At the r2SCAN and r2SCAN+rVV10 level, monoclinic BiSb3Te6 (space group Cm) shows an εs of 122.0.

According to DFT (r2SCAN), thortveitite-type Sc2Ge2O7 (space group C2/m) has a high-frequency relative permittivity of 3.58, a real part of the refractive index of 1.89, a double refraction of 0.052, an electronic zero-frequency reflectivity R(0) of 0.095, a high-frequency polarizability α∞ of 15.1 Å³ per formula unit and a highest polar longitudinal optical phonon frequency of 1078 1/cm. Experiment gives it a refractive index of 1.847.

According to hybrid DFT (HSE06), the point defect v_Pd^{0} (next to 6 Pd and 6 Pt) in orthorhombic Pt4Pd3 (space group Immm) (35-atom cell, Pd-rich) (remark: doubtful: it includes the strain energy of another functional's geometry) has a defect formation energy of 1.22 eV.

According to r2SCAN with spin–orbit coupling, orthorhombic HfSnTe4 (space group Cmc2_1) has a valence-band spin splitting of 68 meV, a k-linear spin-splitting coefficient of the valence band of 0.80 eV Å and a spin-splitting energy ΔE (CB) of 4 meV.

According to SevenNet-0+D3(BJ) (machine-learned potential), orthorhombic InGaS2Se (space group Cmc2_1) (-0.75% uniaxial strain along [010]) has a lowest q = 0 optical phonon frequency ν_opt (minus sign if imaginary) of 29.11 1/cm.

According to r2SCAN+rVV10, Na2BeBr4 (space group Pnma) has a hole effective mass along a of 2.6 m_0, a b-axis hole effective mass of 3.3 m_0 and a hole eff. mass (c direction) of 7.8 m_0.

According to r2SCAN+rVV10, monoclinic Ta4WSe10 (space group Cm) has a net spin moment μS from a spin-orbit calculation of 1.66 μB per formula unit.

At the DFT (r2SCAN) level, monoclinic Y6C3SeS2 (space group C2/m) (remark: doubtful: the gap is so narrow that the bands may be crossed or inverted) shows a calculated bandgap energy of 0.13 eV.

At the r2SCAN+U level, monoclinic Sr2Pb2HoCu3O8 (space group P2_1/c) shows a maximum atomic-sphere spin moment excluding 4f moments of 0.60 μ_B and a min E(other magnetic orders) − min E(altermagnetic orders) of -5.4 meV per magnetic atom.

At the r2SCAN+rVV10 level, monoclinic C8H12I2 (space group C2/c) shows an elastic constant C46 of 1.2 GPa.

According to DFT (r2SCAN), BaPt5 (space group P6/mmm) has a bare plasma frequency ωpl of 4.28 eV, a r.m.s. Fermi speed of 5.14 ×10⁵ m/s, a ρ0λ product of 14.8 ×10⁻¹⁶ Ω m², a minimum plasma frequency of 4.01 eV, a maximum plasma energy ħω_p of 4.78 eV and a ρ × λ (best axis) of 11.6 ×10⁻¹⁶ Ω m².

At the DFT (r2SCAN) level, monoclinic Ag2NiCr2S6 (space group C2/m) shows a T_ord (mean field) of 305 K, a Curie-Weiss temperature θCW of -177 K, a bandwidth of the spin-wave dispersion of 55 meV, a highest magnon speed of 23 km/s and a lowest magnon propagation speed of 5.3 km/s.